formula	symmetry	method	result
monoclinic AlCrS$_{3}$	C2	GGA-PBE	unit cell volume (20 atoms) 356.0 Å³
monoclinic BaSCl	C2/m	LDA	unit cell volume 321.9 Å³; number of formula units Z 4
cubic Fe$_{3}$Zn	Fm$\bar{3}$m	r²SCAN	unit cell volume 196.1 Å³; number of formula units Z 4; volume per atom 12.26 Å³
chalcopyrite AgGaSe$_{2}$	-	PET-MAD-S 1.6 (machine-learned potential)	unit cell volume (Z = 4) 397.9 Å³